Q: What does PBE+U give for FeLiNa3O3 (space group #9)?
A: The magnetic moment is 0.00 μB/formula unit.

Task: estimate the HSE06 result for ReMoS2Se2 (space group #187) (remark: another spin order may be lower).
Answer: magnetic moment 0.81 μB/formula unit